Ti8C2N [C2/m] by r2SCAN meta-GGA -> plasma energy ħω_p 2.46 eV, rms band velocity at the Fermi level 2.23 ×10⁵ m/s, bulk resistivity × electron mean free path 19.4 ×10⁻¹⁶ Ω m², ħω_p,min 2.28 eV, maximum Drude plasma frequency 2.69 eV, resistivity–mean free path product along the best axis 16.3 ×10⁻¹⁶ Ω m²
Mn-Fe-Pt compound Mn3FePt4 [P4/mmm] by r2SCAN meta-GGA (remark: not the ground state) -> softest optical mode frequency at q = 0 (negative if unstable) 54.87 cm⁻¹
W-Ru-Co compound WRuCo2 [P4/mmm] by PET-OMat-S (machine-learned potential) -> softest optical mode frequency at q = 0 (negative if unstable) 124.4 cm⁻¹
Cd2SbI [I-42d] by DFT (PBEsol) -> B_0 28 GPa